{"formula": "CrAl6 intermetallic", "sg": "Cmcm", "xc": "r2SCAN", "normalized volume derivative of the magnetic moment, (V/M)(dM/dV)": 3.52, "bulk modulus [GPa]": 91.2}
{"formula": "BaAu2Sn2", "sg": "I4/mmm", "xc": "r2SCAN", "imaginary dielectric function ε_2 (interband only) at 3 eV": 12, "imaginary dielectric function ε_2 (interband only) at 5 eV": 6.3}
{"formula": "BaAg2Sn2 intermetallic", "sg": "I4/mmm", "xc": "r2SCAN", "electric field gradient V_zz at Ba [×10²¹ V/m²]": 3.96, "η_Q(Ba)": 0.00, "magnitude of C_Q(Ba) [MHz]": 22.6, "Ba NQR frequency ν_NQR (highest line) [MHz]": 11.3, "electric field gradient V_zz at Ag [×10²¹ V/m²]": -1.20, "η_Q(Ag)": 0.00}
{"formula": "YNiIn intermetallic", "sg": "Pnma", "xc": "r2SCAN", "reflectivity at 450 nm [%]": 52, "reflectivity at 550 nm [%]": 55, "reflectivity at 633 nm [%]": 58, "reflectivity at 650 nm [%]": 58}
{"formula": "copper gold silicide (Cu2AuSi)", "sg": "Pmmm", "xc": "r2SCAN", "D(E_F) [per eV per atom]": 0.30}
{"formula": "Sc3Ru", "sg": "Immm", "xc": "r2SCAN", "volume [A^3/atom]": 20}
{"formula": "manganese ruthenium germanide (Mn5Ru6Ge)", "sg": "Cmmm", "xc": "r2SCAN with spin–orbit coupling", "total spin magnetisation (μ₀M_spin) [T]": 1.11}
{"formula": "Ba7PdB6O18", "sg": "R-3", "xc": "r2SCAN", "optical permittivity ε_opt": 3.72, "lattice contribution to the static dielectric constant": 8.01, "real part of the refractive index": 1.93, "double refraction": 0.054, "reflectance R (hν < E_g)": 0.101, "electronic contribution to the polarizability [Å³ per formula unit]": 53.4}
{"formula": "film of NiAl on SiGe(110)", "xc": "r2SCAN with HSE06 band edges", "remark": "this method failed its lab check", "Φ_Bn [eV]": 0.53, "Φ_Bp [eV]": 0.50}
{"formula": "potassium strontium calcium fluoride (K2SrCaF6)", "sg": "P21/c", "xc": "r2SCAN", "E_f [eV/atom]": -3.7}
{"formula": "Nb2Mo3", "sg": "I4/mmm", "xc": "r2SCAN", "mass density [g/cm3]": 9.547, "mean nearest-neighbor separation [Å]": 2.749, "a [Å]": 3.200, "cell length c [Å]": 16.09, "mean Nb-site bond distance (CN = 8) [Å]": 2.792}
{"formula": "Li6Eu5Sn9", "sg": "Cmcm", "xc": "r2SCAN", "ρλ product along the least favorable axis [×10⁻¹⁶ Ω m²]": 182, "spin polarization of the current [%]": -16}
{"formula": "tetragonal MgSiAs2(110)/tetragonal CdSiAs2(110), lattice match 2", "xc": "r2SCAN+rVV10", "remark": "this method missed its lab check", "valence band offset of the film with respect to the substrate [eV]": -0.32, "conduction band offset of the film with respect to the substrate [eV]": 0.01}
{"formula": "Ag2In3Sn4 intermetallic", "sg": "C2/m", "xc": "r2SCAN", "density of states at the Fermi level with spin-orbit coupling [per eV per atom]": 0.44}
{"formula": "Zr2RhCu", "sg": "P21/m", "xc": "r2SCAN", "number of electrons in occupied 4d states per Zr atom": 3.0, "normalized first moment of the occupied Zr 4d projected density of states about E_F [eV]": -2.26, "number of electrons in occupied 4d states per Rh atom": 8.3, "normalized first moment of the occupied Rh 4d projected density of states about E_F [eV]": -3.14, "number of electrons in occupied 3d states per Cu atom": 9.6, "normalized first moment of the occupied Cu 3d projected density of states about E_F [eV]": -3.63}
{"formula": "Fe2CoNi3 intermetallic", "sg": "P2/m", "case": "on the lattice of Fe2CoPt3", "xc": "r2SCAN", "computed band gap E_g [eV]": 0.0}
{"formula": "PdRaPoO6", "sg": "P312", "xc": "r2SCAN", "nearest-neighbour bond length d(Pd–O) [Å]": 2.00, "nearest-neighbour bond length d(Po–O) [Å]": 2.07, "nearest-neighbour bond length d(Ra–O) [Å]": 2.76}
{"formula": "CaP3", "sg": "P-1", "case": "electrons", "xc": "r2SCAN with spin–orbit coupling", "remark": "The undoped crystal's own electrons and holes change the coefficient by 10 μV/K or more up to 10¹⁹ per cm³ at 300 K, up to 10¹⁹ at 600 K and up to 10²⁰ at 900 K, and the second set's often at heavier doping and lower temperature too. Those values hang on the gap, and on giving electrons and holes the same relaxation time. r2SCAN usually makes a gap too narrow. HSE06 gives these bands a gap of 0.33 eV", "maximum PF/τ at 300 K [×10¹⁰ W/(m K² s)]": 1.4, "maximum PF/τ at 600 K [×10¹⁰ W/(m K² s)]": 6.8, "maximum PF/τ at 900 K [×10¹⁰ W/(m K² s)]": 16}
{"formula": "Zr4C2Te", "sg": "R-3m", "xc": "r2SCAN", "volume [A^3/atom]": 18}
{"formula": "zirconium nitride (Zr3N)", "sg": "P6322", "xc": "r2SCAN", "volume [A^3/atom]": 18}
{"formula": "Ca5Hg3 intermetallic", "sg": "I4/mcm", "xc": "r2SCAN", "remark": "metallic, and in good metals electrons carry most of the heat", "ratio of bulk modulus to shear modulus": 3.48, "longitudinal sound velocity [km s⁻¹]": 2.84, "transverse acoustic velocity [km s⁻¹]": 1.30, "average elastic wave velocity v_m [km s⁻¹]": 1.46, "Debye temperature [K]": 139, "theoretical minimum κ_L [W m⁻¹ K⁻¹]": 0.31}
{"formula": "YRh2Zn3 intermetallic", "sg": "P6/mmm", "case": "substitutional silver on the rhodium site, 1 in 12", "xc": "r2SCAN", "a [Å]": 5.251, "cell length c [Å]": 4.175, "⟨d_NN⟩ (dopant site, 6-fold coordination) [Å]": 2.638, "ΔV_atom/V_atom [%]": 0.740}
{"formula": "Fm-3m Ag(110) on I-42d CuInS2(110)", "xc": "r2SCAN+rVV10", "remark": "this method failed a lab check: work of separation", "work of interfacial separation [J/m^2]": 1.18}
{"formula": "Ca3Sn2S7", "sg": "P63", "xc": "r2SCAN+rVV10", "ratio of bulk modulus to shear modulus": 2.27, "longitudinal sound velocity [km s⁻¹]": 4.86, "transverse acoustic velocity [km s⁻¹]": 2.56, "average elastic wave velocity v_m [km s⁻¹]": 2.87, "Debye temperature [K]": 289, "theoretical minimum κ_L [W m⁻¹ K⁻¹]": 0.64}
{"formula": "bcc W(100) grown on wurtz-stannite Cu2ZnSiS4(110)", "xc": "r2SCAN+rVV10", "remark": "this method failed a lab check: work of separation", "work of interfacial separation [J/m^2]": 2.45}
{"formula": "actinium platinum silicide (Ac3Pt4Si2)", "sg": "C2/m", "xc": "r2SCAN", "ω_p [eV]": 3.14, "√⟨v_F²⟩ [×10⁵ m/s]": 3.99, "ρ·λ [×10⁻¹⁶ Ω m²]": 23.0, "min. plasma freq. [eV]": 2.19, "maximum plasma frequency [eV]": 3.86, "ρλ product along the best axis [×10⁻¹⁶ Ω m²]": 17.4}
{"formula": "ZnCu2GeTe2S2", "sg": "Fmm2", "case": "(001)-oriented surface, outermost layer half a plane of Te, subsurface Ge", "xc": "r2SCAN", "work function [eV]": 4.4}
{"formula": "Gd4Zr3O12", "sg": "P-1", "xc": "r2SCAN shifted to the HSE06 gap", "refractive index n (λ → ∞)": 2.03, "optical permittivity ε_opt": 4.10, "refractive index at a wavelength of 589 nm": 2.06, "Δn(λ → ∞)": 0.036, "refractive-index anisotropy at 589 nm": 0.038, "Abbe value": 43}
{"formula": "α-YSF", "sg": "P4/nmm", "case": "conduction-band electrons", "xc": "HSE06 with spin–orbit coupling", "Seebeck coefficient at 900 K and a carrier concentration of 1e+18 cm⁻³ [uV/K]": -528, "Seebeck coefficient at 900 K and a carrier concentration of 1e+19 cm⁻³ [uV/K]": -331, "Seebeck coefficient at 900 K and a carrier concentration of 1e+20 cm⁻³ [uV/K]": -150}
{"formula": "Ru on CdSe(10-10)", "xc": "r2SCAN", "energy per unit interface area [J/m^2]": 1.53}
{"formula": "HfSi5N8", "sg": "F-43m", "xc": "AM05", "E_f [eV/atom]": -1.0}
{"formula": "VPdNi6", "sg": "P4/mmm", "case": "neutral Pd vacancy, 32-atom cell, from the pure elements", "xc": "PET-OMat-S (machine-learned potential)", "formation energy [eV]": 1.4}